r2SCAN predicts that cubic ZrRuAl2 (F-43m, cubic) has a unit cell volume (Z = 4) of 253.9 Å³. r2SCAN predicts that tetragonal Ti6Nb7Mo3Cu2 (P4mm, tetragonal) has a conventional cell volume (Z = 1) of 295.9 Å³ and a volume per atom of 16.44 Å³.